Calculated properties

With rSCAN, we obtain for Ag (Fm-3m) a unit cell volume of 68.88 Å³ and a number of atoms in the cell of 4.

With r²SCAN, we obtain for AlAs4Ga2In (Pm, #6) a unit cell volume (8 atoms) of 193.3 Å³ and a volume per atom of 24.16 Å³.

Calculations on Ge2NbNiSi2 (F222, #22) with MACE-MPA-0 (machine-learned potential) yield a unit cell volume (Z = 4) of 349.9 Å³.

With r²SCAN, we obtain for AlBaNaO6W (F-43m, #216) a unit cell volume of 464.4 Å³ and a number of atoms in the cell of 40.

With HSE06, we obtain for CoMo (P4/mmm, #123) a volume of the conventional unit cell (2 atoms) of 24.86 Å³.

Calculations on Pt4Sc3Y (P4/mmm, #123) with r²SCAN yield a conventional cell volume (8 atoms) of 148.6 Å³.

Calculations on CoPrSi (P4/nmm, #129) with r²SCAN yield a unit-cell volume (Z = 2) of 116.7 Å³.

With PBEsol, we obtain for CuGaTe4Zn2 (I-42m, #121) a volume of the conventional unit cell (Z = 2) of 438.0 Å³.